Simulation summary

We ran r²SCAN on triclinic As8P8Te4 in P-1, triclinic and found that its unit cell volume is 569.0 Å³ and its number of formula units Z is 1.

When D0c AlPt3 is calculated with r2SCAN+SOC, the unit cell volume (16 atoms) is 235.4 Å³.

We ran BEEF-vdW on TiSiP2 in Pm and found that its unit cell volume is 60.24 Å³ and its number of atoms in the cell is 4.

When orthorhombic H3IrSc in Cmcm, orthorhombic is calculated with r²SCAN, the unit cell volume (20 atoms) is 177.0 Å³.

When Ti4WIn3 in P4/mmm is calculated with r²SCAN, the unit cell volume is 146.5 Å³ and the number of formula units Z is 1.

We ran r2SCAN+D4 on AsTeI in P21/m and found that its unit cell volume is 200.3 Å³ and its number of formula units Z is 2.

We ran PBE0 on tetragonal HfS4Sr2 in I4/mmm, tetragonal and found that its unit cell volume is 359.2 Å³, its number of atoms in the cell is 14 and its volume per atom is 25.65 Å³.

We ran GGA-PBEsol on orthorhombic O6Si2Ti in C222, orthorhombic and found that its unit cell volume is 282.8 Å³ and its number of atoms in the cell is 18.

When tetragonal GdRh2Si2 in I4/mmm, tetragonal is calculated with r²SCAN, the unit cell volume (Z = 2) is 164.3 Å³.

When trigonal CsF6LiTi in P312, trigonal is calculated with HSE, the unit cell volume is 157.8 Å³ and the number of atoms in the cell is 9.

When ScVW in Imma is calculated with PET-OMat-S (machine-learned potential), the unit cell volume is 213.0 Å³ and the number of atoms in the cell is 12.

When orthorhombic Cu3Rh in Immm, orthorhombic is calculated with SG4, the unit cell volume (8 atoms) is 96.30 Å³ and the volume per atom is 12.04 Å³.

When orthorhombic Ba3Ge4 in Immm, orthorhombic is calculated with r²SCAN, the unit cell volume is 428.9 Å³ and the number of formula units Z is 2.

When Ba2BiInS5 in Cmc21 is calculated with HSE, the unit cell volume is 995.1 Å³ and the number of atoms in the cell is 36.

We ran HSE on monoclinic GeNa2O4Zn in Pc, monoclinic and found that its unit cell volume (Z = 2) is 214.2 Å³.

We ran HSE06+D3 on orthorhombic GaInTe5 in Cmc2_1, orthorhombic and found that its unit cell volume (28 atoms) is 954.0 Å³.

When tetragonal InLaY2 in P4/mmm, tetragonal is calculated with GGA-PBEsol, the unit cell volume is 116.2 Å³ and the number of formula units Z is 1.

When rhombohedral N5Zr8 in R-3m, rhombohedral is calculated with r²SCAN, the unit cell volume (hexagonal axes, Z = 3) is 583.4 Å³ and the volume per atom is 14.96 Å³.

We ran rev-vdW-DF2 on monoclinic Al3Se3Te in Pm, monoclinic and found that its unit cell volume is 321.0 Å³ and its number of atoms in the cell is 14.

When hexagonal Al3ZnZr5 in P6_3/mcm, hexagonal is calculated with r²SCAN, the unit cell volume (Z = 2) is 355.9 Å³.

When cubic H6LaNaRu in F-43m, cubic is calculated with GGA-PBE, the unit cell volume (36 atoms) is 391.3 Å³.

When monoclinic Br6CsRb2Tl3 in C2/m, monoclinic is calculated with r2SCAN+rVV10, the unit cell volume is 938.4 Å³ and the number of atoms in the cell is 24.

When trigonal InNTi2 in P-3m1, trigonal is calculated with r²SCAN, the unit cell volume (Z = 8) is 461.4 Å³.

We ran r²SCAN on monoclinic C2N2S2Sr in C2/c, monoclinic and found that its unit cell volume is 538.2 Å³, its number of formula units Z is 4 and its volume per atom is 19.22 Å³.

When trigonal Se3TeW2 in P3m1, trigonal is calculated with r2SCAN+rVV10, the unit cell volume (6 atoms) is 130.9 Å³ and the volume per atom is 21.81 Å³.

We ran GGA-PBE on monoclinic Se2Te3Zn5 in Cm, monoclinic and found that its unit cell volume (20 atoms) is 540.8 Å³.

When tetragonal Al6NbTa in P4/mmm, tetragonal is calculated with r²SCAN, the unit cell volume (8 atoms) is 132.9 Å³ and the volume per atom is 16.61 Å³.

When monoclinic In2La3O12Sr2Ta in P2_1/c, monoclinic is calculated with r²SCAN, the unit cell volume (Z = 2) is 583.6 Å³.

We ran r²SCAN on YZn5 in P6/mmm and found that its unit cell volume (6 atoms) is 99.36 Å³.

We ran MACE-MPA-0 (machine-learned potential) on rhombohedral AlBiSe3 in R3c, rhombohedral and found that its unit cell volume (hexagonal axes, 30 atoms) is 769.7 Å³ and its volume per atom is 25.66 Å³.

We ran rVV10 on monoclinic AsFO in Cc, monoclinic and found that its unit cell volume (Z = 4) is 196.2 Å³ and its volume per atom is 16.35 Å³.

We ran GGA-PBEsol on SnSi3C4 in P3m1 and found that its unit cell volume (8 atoms) is 93.55 Å³.